Calculations on Ba2PCl in R-3m (at 300 K) with r2SCAN+rVV10 yield a phonon thermal conductivity (κph) of 2.6 W/(m K), an isotopically pure lattice thermal conductivity of 2.6 W/(m K), a lattice thermal conductivity at a grain size of 100 nm of 2.1 W/(m K), a lattice thermal diffusivity αL of 2.3 mm²/s, a CV of 1.15 MJ/(m³ K) and a heat-capacity-weighted anharmonic phonon linewidth as a percentage of frequency of 3.0.

With HSE06, we obtain for tetragonal ZnHg2MgTe4 in No. 115 (-0.5% uniaxial strain along [001]) a lattice parameter a of 4.559 Å, a c lattice constant of 12.79 Å, a theoretical density of 6.255 g cm⁻³, an average nearest-neighbor distance of 2.762 Å, a shortest bond length from Hg to its first coordination sphere of 2.830 Å and a longest Hg bond length in the first coordination shell of 2.832 Å.